Q: What does r²SCAN+rVV10 give for RbC2N2I3 (Pmmn)?
A: The V$_{zz}$ at the N nucleus is -7.28 ×10²¹ V/m², the (V$_{xx}$ − V$_{yy}$)/V$_{zz}$ at the N site is 0.00, the absolute value of eQV_zz/h at the nitrogen nucleus is 3.60 MHz and the highest ν$_{NQR}$(N) is 2.70 MHz.

Task: estimate the rVV10 result for Hf$_2$Ti$_2$S$_5$Se$_3$ (P3m1, no. 156).
Answer: mean density of states in a window of roughly ±0.4 eV centred on E$_F$ 0.277 states/eV per atom

Q: What does r2SCAN meta-GGA give for the 119Sn Mössbauer resonance in K$_2$SnCl$_4$·H$_2$O (Pnma, no. 62)?
A: The isomeric shift of Sn referred to CaSnO$_3$ or SnO$_2$ is 3.78 mm/s, the Sn Mössbauer ΔE$_Q$ is 1.08 mm/s, the V$_{zz}$ at the Sn nucleus is -13.0 ×10²¹ V/m² and the (V$_{xx}$ − V$_{yy}$)/V$_{zz}$ at the Sn site is 0.04.

Task: estimate the r2SCAN meta-GGA result for BaBi$_2$Al$_4$O$_{12}$ (I4/m, no. 87).
Answer: O c-axis RMS displacement at 298 K 0.066 Å and rms displacement of O perpendicular to c at 298 K 0.075 Å

Q: What does r2SCAN meta-GGA give for YGaO3 (R32)?
A: The calculated minimum direct energy gap is 4.041 eV.

Q: What does r2SCAN meta-GGA give for full-Heusler YPd$_2$Sn?
A: The ω$_p$ is 4.6 eV, the root-mean-square Fermi velocity is 0.58 ×10⁶ m/s, the ω$_{log}$ is 3.7 meV, the λ-weighted rms phonon frequency √⟨ω²⟩ is 5.6 meV, the EPC constant λ × second moment of the phonon energy ⟨ω²⟩ is 61 meV² and the median phonon energy weighted by α²F(ω)/ω is 3.2 meV.

Q: What does r²SCAN+rVV10 give for C$_5$H$_4$BrCl$_2$CuN (C2/c, no. 15)?
A: The G is 3.7 GPa, the E is 10.2 GPa, the lateral contraction ratio ν is 0.38, the theoretical density is 2.36 g/cm3, the K is 13.5 GPa and the universal elastic anisotropy (A$_U$) is 8.5.

Task: estimate the r²SCAN+rVV10 result for Ra$_4$SbBr$_4$ (C2/m, no. 12).
Answer: intensity reflection coefficient at 450 nm 14 %, intensity reflection coefficient at 550 nm 15 %, intensity reflection coefficient at 633 nm 11 % and intensity reflection coefficient at 650 nm 11 %

Task: estimate the r²SCAN, of the electrons alone, at long wavelengths result for NaLiBeF4 (I-4).
Answer: birefringence magnitude 0.002 and optical index n 1.341

Task: estimate the HSE06 hybrid DFT result for MgV$_3$O$_4$ (P$\bar{4}$m2, no. 115).
Answer: calculated bandgap energy 2.8 eV

Task: estimate the r2SCAN meta-GGA result for ZrMn$_{11}$B (P1, no. 1).
Answer: absolute value of eQV_zz/h at the boron nucleus 0.938 MHz and highest ν$_{NQR}$(B) 0.514 MHz

Q: What does r²SCAN+rVV10 give for Pd$_3$RhSe$_8$ (R$\bar{3}$m, no. 166)?
A: The density of electronic states at ε$_F$ is 0.30 per eV per atom.

Task: estimate the r2SCAN meta-GGA result for Ag$_2$UV$_2$Se$_6$ (C2/m, no. 12).
Answer: volume 23 Å^3/atom

Q: What does HSE06 hybrid DFT give for Gd$_2$FeIrB$_4$ (P2$_1$/m, no. 11)?
A: The calculated bandgap energy is 0.0 eV.

Q: What does r2SCAN meta-GGA give for Pu2Ti2O5S2 (I4/mmm)?
A: The abs. cross section per particle volume (small sphere in water, 400–700 nm) is 4.3 μm²/μm³ and the abs. cross section per particle volume (small sphere in water, 700–1350 nm) is 7.4 μm²/μm³.

Q: What does DFT-LDA give for AlYAg$_2$ (Fm$\bar{3}$m, no. 225)?
A: The calculated bandgap energy is 0.0 eV.

Task: estimate the r²SCAN+U result for MnInF$_3$ (Pm$\bar{3}$m, no. 221) (remark: has imaginary modes).
Answer: largest imaginary phonon frequency -61 1/cm, frequency of the highest phonon mode 477 1/cm and highest Γ-point LO phonon wavenumber 433 1/cm

Q: What does r2SCAN meta-GGA give for LaRu$_2$GeP (I4mm, no. 107)?
A: The V$_{zz}$ at the La nucleus is -11.1 ×10²¹ V/m², the (V$_{xx}$ − V$_{yy}$)/V$_{zz}$ at the La site is 0.00, the absolute value of eQV_zz/h at the lanthanum nucleus is 55.4 MHz, the highest ν$_{NQR}$(La) is 11.9 MHz, the V$_{zz}$ at the Ru nucleus is 2.55 ×10²¹ V/m² and the (V$_{xx}$ − V$_{yy}$)/V$_{zz}$ at the Ru site is 0.66.

Q: What does r²SCAN with HSE06 band edges give for a phosphorus dopant on a nitrogen site in β-germanium nitride (6h site at (0.33, 0.3, 0.25))?
A: The zero-phonon transition energy for electron capture by the q = +1 defect is 2.67 eV, the relaxation energy for electron capture in charge state +1 is 0.90 eV, the ⟨ħω⟩ (e⁻ capture, initial q = +1) is 50 meV, the lower bound on the HR factor for electron capture at charge +1 is 18.2, the classical electron capture barrier for charge state +1 is 0.86 eV and the free-to-bound emission peak (radiative electron capture, initial q = +1) is 1.77 eV.

Q: What does r2SCAN meta-GGA give for Cu and Ge on each other's sites in epsilon1-Cu3Ge (Pmmn) (charge: 0)?
A: The energy required to interchange two atoms on nearby lattice sites is 0.76 eV.

Q: What does r²SCAN+rVV10 with HSE06 band edges give for an interstitial hydrogen atom in sulvanite-type copper vanadium telluride (at the defect's most favorable μ limit)?
A: The defect formation energy at mid-gap is 1.84 eV.

Task: estimate the PET-OMat-S (machine-learned potential) result for K$_2$SnCd$_2$Te$_4$ (C2/m, no. 12) (remark: without LO-TO splitting).
Answer: highest optical phonon frequency at Γ 157 1/cm

Q: What does HSE06 hybrid DFT give for CoPt8 (I4/mmm) (-0.75% biaxial strain in the (001) plane) (remark: doubtful)?
A: The volume is 15 Å^3/atom.

Task: estimate the r²SCAN+rVV10 result for Ba1 Mg1 Sb2 Sn1 (Cmc21, #36) (at T = 300 K) (remark: metallic, and in good metals electrons carry most of the heat; the lattice part leaves out scattering by electrons, so may be too high).
Answer: lattice thermal conductivity 1.2 W m-1 K-1, κ$_L$ (isotopically pure) 1.2 W m-1 K-1, lattice contribution to the thermal conductivity with 100 nm grains 0.92 W m-1 K-1, lattice contribution to the thermal diffusivity 0.99 mm²/s, volumetric specific heat at constant volume 1.22 MJ/(m³ K) and heat-capacity-weighted anharmonic phonon linewidth as a percentage of frequency 2.1

Q: What does r2SCAN meta-GGA give for the 119Sn Mössbauer resonance in SnSi$_2$As$_4$ (P$\bar{4}$2m, no. 111)?
A: The isomeric shift of Sn referred to CaSnO$_3$ or SnO$_2$ is 1.92 mm/s, the Sn Mössbauer ΔE$_Q$ is 0.23 mm/s, the V$_{zz}$ at the Sn nucleus is -2.72 ×10²¹ V/m² and the (V$_{xx}$ − V$_{yy}$)/V$_{zz}$ at the Sn site is 0.00.

Task: estimate the r²SCAN+U+rVV10, with HSE06's ε∞ result for Cu$_2$SiF$_8$ (C2/m, no. 12).
Answer: maximum zone-center phonon frequency with LO-TO splitting 832 1/cm and total width Δω of the hyperbolic spectral ranges 286 1/cm

Q: What does r2SCAN meta-GGA give for CrB-type NdPt?
A: The energy below which phonons contribute half of the electrical resistivity at 77 K is 9.0 meV.

Q: What does r²SCAN+U give for Ca5Mn4O9 (Cm)?
A: The ΔE to next VB (same spin) is 0.01 eV.

Task: estimate the r²SCAN+SOC result for electrons in Ca2Nb2O7 (P21).
Answer: maximum PF/τ at room temperature with a Seebeck coefficient of at least 100 μV/K in magnitude 4.4 ×10¹⁰ W/(m K² s)

Task: estimate the r2SCAN meta-GGA result for 2H-MoTe2 (P63/mmc).
Answer: Mo rms displacement ⟨u²⟩^(1/2) per Cartesian component at 0 K 3.4 pm, Mo rms displacement ⟨u²⟩^(1/2) per Cartesian component at room temperature 7.6 pm, Te rms displacement ⟨u²⟩^(1/2) per Cartesian component at 0 K 3.5 pm and Te rms displacement ⟨u²⟩^(1/2) per Cartesian component at room temperature 8.2 pm

Q: What does HSE06 hybrid DFT give for ZnZrPd$_2$ (P6$_3$/mmc, no. 194)?
A: The bulk elastic modulus is 148 GPa.

Task: estimate the r²SCAN+rVV10 result for C$_8$H$_5$NO$_2$ (P$\bar{1}$, no. 2).
Answer: mean atoms-in-molecules (AIM) charge on C 0.32 e, mean atoms-in-molecules (AIM) charge on H 0.23 e, mean atoms-in-molecules (AIM) charge on O -1.20 e and mean atoms-in-molecules (AIM) charge on N -1.28 e